Simulation summary

When Rb3Tl3CrCl8 (C2/m) is calculated with r2SCAN+U+rVV10, the net magnetic moment is 4.00 μB/formula unit.
When V$_5$Cr$_4$Au (P4/mmm, no. 123) is calculated with DFT (r2SCAN), the magnetic moment is 0.18 μB/formula unit.
When NaAlP$_2$ (P2$_1$2$_1$2$_1$, no. 19) is calculated with hybrid DFT (HSE06), the magnetic moment per formula unit is 0.00 μB.
When zinc hydroxyfluoride (P$\bar{3}$m1, no. 164) is calculated with HSE06+D3, the total magnetic moment is 0.00 μB per formula unit.